[r2SCAN+rVV10] melt-quenched amorphous C0.65H0.22Si0.13 (ρ = 2.106 g/cm³) (remark: a learned potential made the glass): pressure = 1.1 GPa
[r2SCAN+rVV10] Fd-3m LaPt2(110)/Fd-3m MgSc2S4(110): shortest distance across = 2.66 Å, interface dipole = -1.79 eV
[r2SCAN+rVV10] CoN2Ti4 [Cmcm, orthorhombic] (remark: the magnetic order is undecided): largest atomic moment = 0.71 μB, magnetisation = 0.00 T, size of the spin polarisation at Fermi level = 0.00 %, lead of parallel spins over the best other order = -5 meV per magnetic atom
[r²SCAN] H3KMgN2 [Pnma, orthorhombic]: static dielectric constant = 8.5
[HSE] CuIr2Nb [P4/mmm, tetragonal]: lowest optical phonon at the zone centre (negative if imaginary) = 97.19 cm⁻¹
[MACE-MPA-0 (machine-learned potential)] GaLaPd2 [R-3m, rhombohedral], keeping the LaNi2Ga lattice: lowest optical phonon at the zone centre (negative if imaginary) = 96.52 cm⁻¹
[r²SCAN] As2GdNaO7 [C2, monoclinic]: electron mass (at 4° from [10−1]) = 0.43 m_e, electron mass (at 24° from [101]) = 0.55 m_e, electron mass (along b) = 0.60 m_e
[r²SCAN] Ag2S4TeTl2 [C2/m, monoclinic]: calculated least direct gap = 0.39 eV, calculated band gap with spin-orbit coupling = 0.24 eV